DFT results

Task: estimate the r2SCAN result for hexagonal BaAg2In9 in P6/mmm, no. 191.
Answer: cell volume (12 atoms) 327.1 Å³ and volume per atom 27.26 Å³

Task: estimate the r2SCAN+rVV10 result for Na2InRhF8 in P-1.
Answer: cell volume 159.6 Å³ and number of formula units Z 1

Task: estimate the r2SCAN result for monoclinic Hf4ON in P21/c, no. 14.
Answer: cell volume 183.2 Å³, number of formula units Z 2 and volume per atom 15.27 Å³

Q: What does r2SCAN+rVV10 give for orthorhombic Ag2O3 (silver(III) oxide) in Fdd2, no. 43?
A: The cell volume (40 atoms) is 489.6 Å³.

Task: estimate the PBEsol result for orthorhombic RaAg2SiS4 in I222, no. 23.
Answer: cell volume (Z = 2) 368.8 Å³

Q: What does PBEsol give for monoclinic MgCd2BeTe4 in Pm, no. 6?
A: The cell volume is 244.8 Å³ and the number of formula units Z is 1.

Q: What does r2SCAN+U give for monoclinic RbFeP2O7 (rubidium iron pyrophosphate) in P21/c, no. 14?
A: The cell volume (Z = 4) is 603.7 Å³.

Task: estimate the r2SCAN result for CaPrSi3 in P21/m.
Answer: cell volume 223.7 Å³ and number of atoms in the cell 10

Task: estimate the MACE-MPA-0+D3(BJ) (machine-learned potential) result for triclinic HfTiGe2O8 in P-1, no. 2.
Answer: cell volume 125.5 Å³ and number of formula units Z 1

Q: What does r2SCAN give for Ti3CrCo4Si4 in P-62m?
A: The cell volume (Z = 3) is 452.5 Å³.

Q: What does GFN1-xTB (tight binding) give for rhombohedral Sn3Si2 in R3m, no. 160?
A: The cell volume (hexagonal axes) is 865.2 Å³ and the number of formula units Z is 6.

Q: What does r2SCAN give for MnRuCoGa in F-43m?
A: The cell volume is 199.2 Å³, the number of atoms in the cell is 16 and the volume per atom is 12.45 Å³.